According to DFT (r2SCAN), Ca3BiMn4O12 [Pm] has a ρ of 5.76 g/cm3, an energy above the convex hull of competing phases of 13 meV/atom, an E_coh of 5.17 eV/atom and a density of states at the Fermi level of 0.12 per eV per atom.